We ran r2SCANh on AlN [Fm-3m] and found that its unit-cell volume (8 atoms) is 65.36 Å³.
When Ta₂Nb₂Ir₅ [Immm] is calculated with PBEsol, the unit-cell volume is 280.3 Å³ and the number of formula units Z is 2.
We ran HSE06 on Zn2OSe [I-42d] and found that its unit-cell volume is 266.3 Å³, its number of atoms in the cell is 16 and its volume per atom is 16.64 Å³.
We ran PBEsol on Sr₂PdIn₂ [C2/m] and found that its unit-cell volume (20 atoms) is 573.9 Å³.
We ran PBE on KSrSnBiO6 [F-43m] and found that its unit-cell volume is 585.9 Å³ and its number of atoms in the cell is 40.
We ran PET-OMAD-S+D3(BJ) (machine-learned potential) on Hf2SnSSe5 [P3m1] and found that its unit-cell volume is 204.3 Å³ and its number of atoms in the cell is 9.
We ran r2SCAN on AgZn₂AlTe₄ [I-42m] and found that its unit-cell volume is 474.2 Å³ and its number of formula units Z is 2.
We ran r2SCAN+rVV10 on C15H5BBr6F2N2 [C2/c] and found that its unit-cell volume is 1895 Å³, its number of atoms in the cell is 124 and its volume per atom is 15.28 Å³.
We ran r2SCAN+U on Ac₃NiAl₂O₉ [P-3m1] and found that its unit-cell volume (Z = 1) is 175.5 Å³.
We ran r2SCAN on Sc₂InGaN₄ [Amm2] and found that its unit-cell volume is 224.3 Å³ and its number of formula units Z is 2.
When Mo₃CrN₄ [P2/m] is calculated with PBEsol (remark: doubtful), the unit-cell volume (Z = 1) is 74.86 Å³.
When ZnCd3O4 [Pm-3m] is calculated with MACE-MPA-0 (machine-learned potential), the unit-cell volume is 102.8 Å³, the number of formula units Z is 1 and the volume per atom is 12.85 Å³.
When TlAsO₂ [Pca2₁] is calculated with r2SCAN+rVV10, the unit-cell volume is 292.0 Å³ and the number of atoms in the cell is 16.
We ran PBEsol on Ti₂VSi₆ [C222] and found that its unit-cell volume (Z = 2) is 240.0 Å³.
We ran PBEsol on SnO₂ [P4₂/nmc] and found that its unit-cell volume (Z = 2) is 68.39 Å³.
When ZrSiC₂ [P3m1] is calculated with PBEsol, the unit-cell volume (Z = 2) is 105.1 Å³.
We ran MACE-MPA-0 (machine-learned potential) on Ca2Ru3O8 [C2/m] and found that its unit-cell volume is 333.1 Å³ and its number of formula units Z is 2.
We ran rev-vdW-DF2 on Ge₂SSe [Pmn2₁] and found that its unit-cell volume is 357.2 Å³ and its number of formula units Z is 4.
We ran PBEsol on LaAg₂GeSi [I4mm] and found that its unit-cell volume (Z = 2) is 196.3 Å³.
We ran HISS on RhLiCu₄ [F-43m] and found that its unit-cell volume is 308.5 Å³ and its number of formula units Z is 4.
We ran PBEsol on MgHgZn₂S₄ [P3m1] and found that its unit-cell volume is 171.8 Å³, its number of formula units Z is 1 and its volume per atom is 21.47 Å³.
We ran PBE on tetragonal WO₃ [P4/nmm] and found that its unit-cell volume is 114.8 Å³ and its number of atoms in the cell is 8.
When SrAgBi [I41md] is calculated with WC, the unit-cell volume is 365.3 Å³ and the number of atoms in the cell is 12.
When SrNiAl2 [Cmcm] is calculated with r2SCAN, the unit-cell volume (Z = 4) is 333.6 Å³ and the volume per atom is 20.85 Å³.
We ran PBE on Li₂Fe₃NbO₈ [R-3m] (remark: not the ground state) and found that its unit-cell volume (hexagonal axes, 42 atoms) is 466.4 Å³.
We ran BEEF-vdW on L12 Pt₃Pb [Pm-3m] and found that its unit-cell volume is 72.15 Å³ and its number of formula units Z is 1.
When CaAgSb [Pnma] is calculated with optB88-vdW, the unit-cell volume (Z = 4) is 300.4 Å³ and the volume per atom is 25.04 Å³.
We ran r2SCAN on SrNi2B2 [Cmcm] and found that its unit-cell volume is 300.0 Å³ and its number of atoms in the cell is 20.
When CsO₃Br [R3m] is calculated with r2SCAN, the unit-cell volume (hexagonal axes, 15 atoms) is 301.0 Å³ and the volume per atom is 20.07 Å³.
When B19 TiNi [Pmma] is calculated with TM, the unit-cell volume (4 atoms) is 52.64 Å³.
When Ga₅Sb₃Se₃ [Pmm2] is calculated with BEEF-vdW, the unit-cell volume is 329.0 Å³, the number of atoms in the cell is 11 and the volume per atom is 29.91 Å³.
We ran r2SCAN on Ag₃As₂Se₄ [C2/c] and found that its unit-cell volume (Z = 4) is 833.8 Å³ and its volume per atom is 23.16 Å³.